Calculated properties

Calculations on LiSbS₂ in Cc with r²SCAN+rVV10 yield a magnetic moment of 0.00 μB per formula unit.

Calculations on CoTlNaCl₄ in P2₁/m with r²SCAN+U+rVV10 yield a total spin moment of 0.00 μB/formula unit.

Calculations on Ru2SeS3 in R-3 with r²SCAN+rVV10 yield a total spin moment per formula unit of 0.00 μB.

With r²SCAN+rVV10, we obtain for Ir₂Te₃Se₃ in P2₁ a magnetic moment per formula unit of 0.00 μB.